{"formula": "NaVSe₂", "sg": "R3̄m, No. 166", "xc": "r2SCAN", "magnetic polarization J [T]": 0.28, "spin polarization at the Fermi level [%]": 100}
{"formula": "PdCrO₂ delafossite", "case": "(011̄2) surface", "xc": "r2SCAN", "workfunction [eV]": 4.70}
{"formula": "Rb₂KAu₃Bi₂", "sg": "R3̄m, No. 166", "xc": "MACE-MPA-0 (machine-learned potential)", "heat of formation [eV/atom]": -0.36}
{"formula": "La4SbTeSe2", "sg": "Imma", "case": "121Sb Mössbauer spectrum", "xc": "r2SCAN+rVV10", "Sb IS vs. InSb [mm/s]": 1.23, "Sb quadrupole coupling constant [mm/s]": 0.46}
{"formula": "corundum (alumina)", "case": "hydrogen-zirconium pair (Hᵢ–Zr_Al)", "xc": "HSE06", "remark": "shallow levels aren't counted", "highest stable charge state [e]": 2, "lowest stable charge state [e]": -2}
{"formula": "ordered In₀.₇₅Ga₀.₂₅Se", "sg": "Cmcm, No. 63", "xc": "mBEEF", "remark": "doubtful: it includes the strain energy of another functional's geometry", "heat of formation [eV/atom]": -0.47}
{"formula": "InGa2AlO6", "sg": "C2/c", "case": "(110) surface", "xc": "r2SCAN", "remark": "about 0.4 eV more on a face of like energy", "surface semilocal EA [eV]": 4.40, "surface ionization potential (semilocal DFT) [eV]": 7.12}
{"formula": "TlTi₃N₂", "sg": "P6₃/mmc, No. 194", "xc": "r2SCAN", "net magnetization [μB per atom]": 0.00}
{"formula": "InNbTeO5(TeO3)", "sg": "Pca21", "case": "at 300 K", "xc": "r2SCAN", "cubic-to-harmonic force ratio in percent at classical thermal displacements": 14, "% of heat-carrying phonon scattering from 4ph processes": 19, "percentage contribution of tunneling to thermal conductivity": 39}
{"formula": "Sr₂PtO₄", "sg": "Pbca, No. 61", "xc": "r2SCAN", "volume [Å3/atom]": 14.1}
{"formula": "Ag₃GeS₄", "sg": "Pmn2₁, No. 31", "case": "uniaxial strain ε = +2% along [001]", "xc": "MS2", "density of states N(E) averaged over approximately EF ± 0.4 eV [states/eV per atom]": 0.588}
{"formula": "ordered Mg₀.₆₂₅Cd₀.₁₂₅Zn₀.₂₅O", "sg": "P4/mmm, No. 123", "case": "10 GPa", "xc": "HSE06", "volume [Å3/atom]": 9.5}
{"formula": "In2GaSiS3", "sg": "P-3m1", "xc": "HSE06+D3", "heat of formation [eV/atom]": -0.56}
{"formula": "Mn₃SbTe₃", "sg": "P6₃/m, No. 176", "case": "300 K", "xc": "r2SCAN+rVV10", "remark": "metallic, and in good metals electrons carry most of the heat; the lattice part leaves out scattering by electrons, so may be too high", "κL along a in a single 100 nm grain [W/m·K]": 0.65, "lattice thermal conductivity κL of an individual 100 nm crystallite along the b axis [W/m·K]": 0.65, "intragrain lattice thermal conductivity along c for a grain size of 100 nm [W/m·K]": 1.5}
{"formula": "PbZr0.25Sn0.75O3/CaSnO3 on NdScO3(001)", "xc": "a dielectric-dependent hybrid with spin–orbit coupling", "remark": "this method failed a lab check: barrier for electrons", "conduction band offset Ec(CaSnO₃) − Ec(PbZr₀.₂₅Sn₀.₇₅O₃) [eV]": 0.105}
{"formula": "Hf₂Zn₂C", "sg": "R3̄m, No. 166", "xc": "r2SCAN", "modulus of rigidity [GPa]": 60.4, "Young's modulus [GPa]": 153, "transverse contraction ratio": 0.27, "ρ_calc [g/cm^3]": 10.3, "bulk modulus [GPa]": 107, "universal elastic anisotropy (AU)": 1.0}